Simulation summary

HSE06@PBE run on Na2TaNbO6 (P4/m, tetragonal) finished: calculated E_g (direct) = 4.100 eV
r²SCAN+rVV10 run on Bi2CuO4 (P4/ncc) finished: incompressibility = 68 GPa